Calculated properties

* Zr3TiSb2As2 [P-3m1, #164], P3m1 configuration, 5% heteroatomic pairs: MS0 (remark: doubtful: a label or description may not fit the structure that was computed) DOS within ~0.4 eV of EF 0.357 states/eV per atom
* Sr2SbO2Te2 [C2/m, #12]: r2SCAN+rVV10 position of the reflectivity dip 480 nm, reflectance at the local minimum of the reflection spectrum 22 %